First-principles data

Calculations on orthorhombic Al1 Pt3 Rh1 (No. 63) with r²SCAN yield an energy above hull (E<sub>hull</sub>) of 61 meV per atom, a cohesion energy of 5.74 eV/atom, a D(E<sub>F</sub>) of 0.80 per eV per atom, an unrenormalized Sommerfeld coefficient γ<sub>0</sub> of 9.35 mJ/(mol K²), a ρ<sub>calc</sub> of 16.28 g cm⁻³ and a formation energy E<sub>f</sub> calculated with spin–orbit coupling (SOC) of -0.513 eV/atom.

Calculations on tetragonal Au2 Sr5 Zn1 (No. 140) with r²SCAN yield an energy above hull (E<sub>hull</sub>) of 7 meV per atom, a cohesion energy of 2.65 eV/atom, a D(E<sub>F</sub>) of 0.55 per eV per atom, an unrenormalized Sommerfeld coefficient γ<sub>0</sub> of 10.40 mJ/(mol K²), a ρ<sub>calc</sub> of 5.40 g cm⁻³ and a formation energy E<sub>f</sub> calculated with spin–orbit coupling (SOC) of -0.490 eV/atom.

Calculations on monoclinic Cl2 Te2 Th1 (No. 12) with r2SCAN+rVV10 yield an energy above hull (E<sub>hull</sub>) of 44 meV per atom, a cohesion energy of 4.50 eV/atom, a D(E<sub>F</sub>) of 0.19 per eV per atom, an unrenormalized Sommerfeld coefficient γ<sub>0</sub> of 2.30 mJ/(mol K²), a ρ<sub>calc</sub> of 5.82 g cm⁻³ and a formation energy E<sub>f</sub> calculated with spin–orbit coupling (SOC) of -1.705 eV/atom.

With r²SCAN, we obtain for Tl2Mo9S11 (R-3) an energy above hull (E<sub>hull</sub>) of 8 meV per atom, a cohesion energy of 4.73 eV/atom, a D(E<sub>F</sub>) of 0.38 per eV per atom, an unrenormalized Sommerfeld coefficient γ<sub>0</sub> of 19.6 mJ/(mol K²), a ρ<sub>calc</sub> of 5.97 g cm⁻³ and a formation energy E<sub>f</sub> calculated with spin–orbit coupling (SOC) of -0.742 eV/atom.

Calculations on orthorhombic Al3 Ge1 V12 (No. 47) with r²SCAN yield an energy above hull (E<sub>hull</sub>) of 78 meV per atom, a cohesion energy of 4.65 eV/atom, a D(E<sub>F</sub>) of 1.06 per eV per atom, an unrenormalized Sommerfeld coefficient γ<sub>0</sub> of 40.0 mJ/(mol K²) and a ρ<sub>calc</sub> of 5.75 g cm⁻³.

Calculations on tetragonal Au1 Mn2 Pt9 (No. 123) with r²SCAN yield an energy above hull (E<sub>hull</sub>) of 22 meV per atom, a cohesion energy of 5.41 eV/atom, a D(E<sub>F</sub>) of 0.85 per eV per atom, an unrenormalized Sommerfeld coefficient γ<sub>0</sub> of 24.0 mJ/(mol K²), a ρ<sub>calc</sub> of 18.74 g cm⁻³ and a formation energy E<sub>f</sub> calculated with spin–orbit coupling (SOC) of -0.314 eV/atom.

With r²SCAN, we obtain for tetragonal Pt12 Sn3 Zn1 (No. 123) an energy above hull (E<sub>hull</sub>) of 0.0 meV per atom, a cohesion energy of 5.36 eV/atom, a D(E<sub>F</sub>) of 0.47 per eV per atom, an unrenormalized Sommerfeld coefficient γ<sub>0</sub> of 17.6 mJ/(mol K²), a ρ<sub>calc</sub> of 18.02 g cm⁻³ and a formation energy E<sub>f</sub> calculated with spin–orbit coupling (SOC) of -0.359 eV/atom.

With r²SCAN, we obtain for monoclinic C1 S5 Zr4 (No. 12) an energy above hull (E<sub>hull</sub>) of 44 meV per atom, a cohesion energy of 6.18 eV/atom, a D(E<sub>F</sub>) of 0.34 per eV per atom, an unrenormalized Sommerfeld coefficient γ<sub>0</sub> of 7.9 mJ/(mol K²) and a ρ<sub>calc</sub> of 4.58 g cm⁻³.

With r2SCAN+rVV10, we obtain for orthorhombic Ce1 K1 Np1 S4 (No. 74) an energy above hull (E<sub>hull</sub>) of 107 meV per atom, a cohesion energy of 5.15 eV/atom, a D(E<sub>F</sub>) of 0.86 per eV per atom, an unrenormalized Sommerfeld coefficient γ<sub>0</sub> of 14.14 mJ/(mol K²), a ρ<sub>calc</sub> of 4.23 g cm⁻³ and a formation energy E<sub>f</sub> calculated with spin–orbit coupling (SOC) of -1.933 eV/atom.

With r²SCAN, we obtain for tetragonal Pd4 Y1 (No. 87) an energy above hull (E<sub>hull</sub>) of 61 meV per atom, a cohesion energy of 4.75 eV/atom, a D(E<sub>F</sub>) of 0.44 per eV per atom, an unrenormalized Sommerfeld coefficient γ<sub>0</sub> of 5.20 mJ/(mol K²) and a ρ<sub>calc</sub> of 10.11 g cm⁻³.

Calculations on orthorhombic Ba1 La1 Zn10 (No. 47) with r²SCAN yield an energy above hull (E<sub>hull</sub>) of 39 meV per atom, a cohesion energy of 1.99 eV/atom, a D(E<sub>F</sub>) of 0.35 per eV per atom, an unrenormalized Sommerfeld coefficient γ<sub>0</sub> of 10.0 mJ/(mol K²) and a ρ<sub>calc</sub> of 6.88 g cm⁻³.

Calculations on Pd14InBi (P4/mmm) with r²SCAN yield an energy above hull (E<sub>hull</sub>) of 18 meV per atom, a cohesion energy of 4.07 eV/atom, a D(E<sub>F</sub>) of 0.97 per eV per atom, an unrenormalized Sommerfeld coefficient γ<sub>0</sub> of 36.8 mJ/(mol K²), a ρ<sub>calc</sub> of 11.98 g cm⁻³ and a formation energy E<sub>f</sub> calculated with spin–orbit coupling (SOC) of -0.172 eV/atom.

With r²SCAN, we obtain for orthorhombic B1 Cr1 Fe1 (No. 69) an energy above hull (E<sub>hull</sub>) of 118 meV per atom, a cohesion energy of 4.95 eV/atom, a D(E<sub>F</sub>) of 0.45 per eV per atom, an unrenormalized Sommerfeld coefficient γ<sub>0</sub> of 3.21 mJ/(mol K²) and a ρ<sub>calc</sub> of 7.10 g cm⁻³.

Calculations on monoclinic Au1 Br7 Cs4 (No. 12) with r2SCAN+rVV10 yield an energy above hull (E<sub>hull</sub>) of 83 meV per atom, a cohesion energy of 2.83 eV/atom, a D(E<sub>F</sub>) of 0.08 per eV per atom, an unrenormalized Sommerfeld coefficient γ<sub>0</sub> of 2.3 mJ/(mol K²), a ρ<sub>calc</sub> of 4.25 g cm⁻³ and a formation energy E<sub>f</sub> calculated with spin–orbit coupling (SOC) of -1.387 eV/atom.

With r2SCAN+rVV10, we obtain for monoclinic Ba1 Br6 Cs5 (No. 12) an energy above hull (E<sub>hull</sub>) of 80 meV per atom, a cohesion energy of 3.21 eV/atom, a D(E<sub>F</sub>) of 0.36 per eV per atom, an unrenormalized Sommerfeld coefficient γ<sub>0</sub> of 10.2 mJ/(mol K²) and a ρ<sub>calc</sub> of 3.92 g cm⁻³.

Calculations on ThNi2 (P6/mmm) with r²SCAN yield an energy above hull (E<sub>hull</sub>) of 36 meV per atom, a cohesion energy of 5.45 eV/atom, a D(E<sub>F</sub>) of 1.08 per eV per atom, an unrenormalized Sommerfeld coefficient γ<sub>0</sub> of 7.62 mJ/(mol K²), a ρ<sub>calc</sub> of 10.68 g cm⁻³ and a formation energy E<sub>f</sub> calculated with spin–orbit coupling (SOC) of -0.391 eV/atom.